Calculated properties

orthorhombic Sn2O(CN2) (tin(II) oxide carbodiimide) in Pccn, Sn-site Sb, in equilibrium with the host's decomposition products | r²SCAN with HSE06 band edges (remark: further charges may be stable) | formation energy with the Fermi level at midgap 0.97 eV
monoclinic YSbS3 in P2_1/m, Y vacancy, growth conditions most conducive to defect formation | r²SCAN+rVV10 with HSE06 band edges (remark: further charges may be stable) | formation energy with the Fermi level at midgap 0.87 eV
orthorhombic SrMgGe in Pnma, antisite Sr on the Mg sublattice, growth conditions most conducive to defect formation | r²SCAN with HSE06 band edges | formation energy with the Fermi level at midgap 0.59 eV
rhombohedral CaGa2As2 in R-3m, As-site S, growth conditions most conducive to defect formation | r²SCAN with HSE06 band edges | formation energy with the Fermi level at midgap 2.15 eV